Computed values

formula, space group, method, result
monoclinic AuCl3, P2_1/c, revPBE+D3, volume of the conventional unit cell (16 atoms) 414.7 Å³
hexagonal Mg2RuGa, P6_3/mmc, DFT (PBEsol), unit-cell volume (8 atoms) 138.4 Å³
KNiCl3, Pm-3m, r²SCAN+U, volume of the unit cell (Z = 1) 112.5 Å³; volume per atom 22.50 Å³
HfTaWMo, Pmmm, rSCAN, cell volume (4 atoms) 69.25 Å³
tetragonal Ca3Fe2O5F2, I4/mmm, DFT (r2SCAN), unit-cell volume (24 atoms) 297.3 Å³
CuFeCrO3, P21/m, r²SCAN+U, volume of the conventional unit cell (Z = 4) 262.1 Å³; volume per atom 10.92 Å³
Th2Ti2Cu2O, I4/mmm, DFT (r2SCAN), volume of the unit cell (Z = 2) 255.6 Å³; volume per atom 18.26 Å³
orthorhombic KAg11V4O16, Pbca, PBE+U, unit cell volume 1951 Å³; number of atoms in the cell 128
tetragonal Sr2ZnMoO6, I4/m, DFT (r2SCAN), volume of the unit cell (20 atoms) 248.2 Å³
LaZr2Si, Cmcm, hybrid DFT (HSE06), unit cell volume (16 atoms) 401.6 Å³
monoclinic Y3ScGa2Se6, Cm, DFT (r2SCAN), unit cell volume (Z = 2) 582.9 Å³; volume per atom 24.29 Å³
rhombohedral In3Ga2AsSb4, R3m, SG4, volume of the unit cell (hexagonal axes) 922.9 Å³; number of formula units Z 3
orthorhombic CuGaZrS3, Cmcm, DFT (r2SCAN), unit cell volume 477.1 Å³; number of atoms in the cell 24
trigonal Hf4V3C3Cl7F, P3m1, DFT (r2SCAN), cell volume V (18 atoms) 322.0 Å³
TaMo3CN, Imm2, DFT (r2SCAN), unit cell volume (12 atoms) 149.1 Å³
tetragonal CaClAt, P4/nmm, rVV10, unit cell volume 181.6 Å³; number of formula units Z 2
rhombohedral AlGaO3, R3c, DFT (PBEsol), "volume of the unit cell (hexagonal axes, Z = 6) 273.4 Å³"
monoclinic C6H18SSi2, C2/c, r²SCAN+rVV10, cell volume 1057 Å³; number of formula units Z 4; volume per atom 9.786 Å³
tetragonal BaPdGe3, I4mm, DFT (r2SCAN), unit cell volume 218.0 Å³; number of atoms in the cell 10
BaCdF4, Cmcm, DFT (PBEsol), unit cell volume (24 atoms) 432.1 Å³; volume per atom 18.01 Å³
monoclinic Ca2Zn3Se3TeS, Cm, DFT (PBEsol), cell volume V (Z = 2) 496.4 Å³
NaLiBi2F12, R-3m, DFT (PBE), conventional cell volume (hexagonal axes) 902.8 Å³; number of atoms in the cell 48
hexagonal KNa2, P6_3/mmc, DFT (r2SCAN), unit-cell volume (Z = 4) 592.6 Å³; volume per atom 49.38 Å³
monoclinic Ni14Mn3Fe6Si7O40, Cm, DFT (r2SCAN), unit cell volume (Z = 2) 1362 Å³